Simulation summary

[r2SCAN] BaZnIn2Ge (Imm2, orthorhombic): number of 5p electrons per indium atom in filled states = 2.5, occupied In 5p band center relative to the Fermi level = -3.21 eV, number of 4s electrons per germanium atom in filled states = 1.5, occupied Ge 4s band center relative to the Fermi level = -8.63 eV, number of 4p electrons per germanium atom in filled states = 3.4, occupied Ge 4p band center relative to the Fermi level = -2.80 eV
[r2SCAN] BaCaAu2 (Amm2, orthorhombic): ε′(633 nm) = -3.6, imaginary relative permittivity (2nk) at 633 nm = 6.6
[PET-OMAD-S+D3(BJ) (machine-learned potential)] PbBrI (R-3m): cell volume per atom = 35.1 Å^3/atom
[r2SCAN+rVV10] ZrGeSeS3 (Cmc21, orthorhombic), at 300 K: median phonon group velocity (heat-carrying modes, κ_max direction) = 2.2 km/s, median phonon scattering time for heat-carrying modes in the direction of best heat conduction = 16 ps